Simulation summary

DFT-PBEsol predicts that Hf3In2 (space group R-3m) has a conventional cell volume (hexagonal axes) of 316.3 Å³ and a number of formula units Z of 3.
DFT (r2SCAN) gives TiRhCuAl (space group F-43m) a conventional cell volume (16 atoms) of 221.1 Å³.
DFT-PBEsol predicts that cubic barium titanium oxide (space group Pm-3m) has a conventional cell volume (5 atoms) of 63.86 Å³.
rVV10 gives SnPbCd2Br4I4 (space group P-1) a conventional cell volume (12 atoms) of 430.6 Å³.